[MACE-MPA-0 (machine-learned potential)] WMoN2 (Imm2, #44): unit cell volume = 236.8 Å³, number of formula units Z = 6
[r²SCAN+D3(BJ)-ATM] Sc5GeS5 (C2/m): unit cell volume (Z = 2) = 430.8 Å³
[r²SCAN] Pt2Si (diplatinum silicide) (Fm-3m, #225): unit cell volume (Z = 4) = 184.8 Å³
[r²SCAN+U] K4AgPu3O12 (C2/m): unit cell volume = 1247 Å³, number of atoms in the cell = 80
[r²SCAN] La4As2O4S5 (P1): unit cell volume (Z = 1) = 315.9 Å³
[PBEsol] Tl2SeI4 (I4/mmm): unit cell volume = 549.1 Å³, number of atoms in the cell = 14
[r²SCAN] Ca3La4 (I4/mmm, #139): unit cell volume = 559.1 Å³, number of formula units Z = 2
[r²SCAN] Li4Y3MnSe8 (R-3m, #166): unit cell volume (hexagonal axes, Z = 3) = 1065 Å³, volume per atom = 22.18 Å³
[r²SCAN+rVV10] ScO2 (scandium dioxide) (C2/m, #12): unit cell volume (12 atoms) = 125.4 Å³
[PBEsol] diamond cubic elemental silicon (Fd-3m, #227): unit cell volume (8 atoms) = 161.0 Å³, volume per atom = 20.13 Å³
[r²SCAN] Li2Y4Sc2N7 (R-3m): unit cell volume (hexagonal axes) = 571.5 Å³, number of formula units Z = 3, volume per atom = 12.70 Å³
[r²SCAN] La2Ru3Ge5 (Ibam): unit cell volume (Z = 4) = 746.8 Å³
[PBEsol] HfTa2AlC4 (P1, #1): unit cell volume (Z = 1) = 87.92 Å³, volume per atom = 10.99 Å³
[r²SCAN] AgHg2Te2I (Cm, #8): unit cell volume (24 atoms) = 859.9 Å³
[r²SCAN] RePd8 (I4/mmm): unit cell volume = 266.3 Å³, number of atoms in the cell = 18
[revPBE] Ba3P3O10Cl (Pca21): unit cell volume (Z = 4) = 1230 Å³, volume per atom = 18.09 Å³